Simulation summary

According to DFT-r2SCAN, NaCuC2 (space group P4/mmm) has a square root of the c-axis mean-square displacement (MSD) of Na at 298 K of 0.212 angstrom, an rms displacement of Na perpendicular to c at 298 K of 0.137 angstrom, a square root of the c-axis mean-square displacement (MSD) of Cu at 298 K of 0.091 angstrom, an rms displacement of Cu perpendicular to c at 298 K of 0.167 angstrom, a square root of the c-axis mean-square displacement (MSD) of C at 298 K of 0.094 angstrom and an rms displacement of C perpendicular to c at 298 K of 0.140 angstrom. At the DFT-r2SCAN level, Co on Al's site in amorphous HfAl2O5 (mean over sites, Fermi level at the valence band's top, against fcc Co and fcc Al) (remark: the same calculation in HSE06 failed its lab check; a learned potential made the glass) shows a ΔE_f (charge state +1) of 5.03 eV, a ΔE_f (charge state 0) of 5.42 eV, a ΔE_f (charge state -1) of 7.41 eV and a ΔE_f (charge state -2) of 11.56 eV.